Calculated properties

r2SCAN with spin–orbit coupling run on BaCa2S3 in P-3m1, electrons finished: (S²σ/τ)_max at T = 300 K = 11 ×10¹⁰ W/(m K² s), (S²σ/τ)_max at T = 600 K = 29 ×10¹⁰ W/(m K² s), (S²σ/τ)_max at T = 900 K = 49 ×10¹⁰ W/(m K² s)
HSE06 with spin–orbit coupling run on MgZn2O3 in Cc, No. 9, free carriers (electrons) finished: (S²σ/τ)_max at T = 300 K = 2.3 ×10¹⁰ W/(m K² s), (S²σ/τ)_max at T = 600 K = 6.2 ×10¹⁰ W/(m K² s), (S²σ/τ)_max at T = 900 K = 11 ×10¹⁰ W/(m K² s)
r2SCAN with spin–orbit coupling run on Pb2O3 in P21/c, electrons finished: (S²σ/τ)_max at T = 300 K = 12 ×10¹⁰ W/(m K² s), (S²σ/τ)_max at T = 600 K = 24 ×10¹⁰ W/(m K² s), (S²σ/τ)_max at T = 900 K = 32 ×10¹⁰ W/(m K² s)
HSE06 with spin–orbit coupling run on aluminium phosphate in P21, No. 4, free carriers (electrons) finished: (S²σ/τ)_max at T = 600 K = 8.7 ×10¹⁰ W/(m K² s), (S²σ/τ)_max at T = 900 K = 16 ×10¹⁰ W/(m K² s)
r2SCAN with spin–orbit coupling run on α-titanium nitride iodide, free carriers (electrons) (remark: The undoped crystal's own electrons and holes change the coefficient by 10 μV/K or more up to 10¹⁹ per cm³ at 300 K, up to 10²⁰ at 600 K and up to 10²⁰ at 900 K, and the second set's often at heavier doping and lower temperature too. Those values, of which some even have their sign reversed, hang on the gap, and on giving electrons and holes the same relaxation time. r2SCAN usually makes a gap too narrow. HSE06 gives these bands a gap of 0.47 eV) finished: (S²σ/τ)_max at T = 300 K = 4.3 ×10¹⁰ W/(m K² s), (S²σ/τ)_max at T = 600 K = 7.0 ×10¹⁰ W/(m K² s), (S²σ/τ)_max at T = 900 K = 8.5 ×10¹⁰ W/(m K² s)
hybrid DFT (HSE06) run on TaVO5 in P21/c, holes finished: (S²σ/τ)_max at T = 300 K = 12 ×10¹⁰ W/(m K² s), (S²σ/τ)_max at T = 600 K = 17 ×10¹⁰ W/(m K² s), (S²σ/τ)_max at T = 900 K = 19 ×10¹⁰ W/(m K² s)
r2SCAN with spin–orbit coupling run on AgCu2TaS4 in P-42m, No. 111, p-type conduction finished: (S²σ/τ)_max at T = 300 K = 11 ×10¹⁰ W/(m K² s), (S²σ/τ)_max at T = 600 K = 30 ×10¹⁰ W/(m K² s), (S²σ/τ)_max at T = 900 K = 43 ×10¹⁰ W/(m K² s)
HSE06 with spin–orbit coupling run on L-antimony(III) oxyfluoride, p-type conduction finished: (S²σ/τ)_max at T = 300 K = 6.4 ×10¹⁰ W/(m K² s), (S²σ/τ)_max at T = 600 K = 16 ×10¹⁰ W/(m K² s), (S²σ/τ)_max at T = 900 K = 26 ×10¹⁰ W/(m K² s)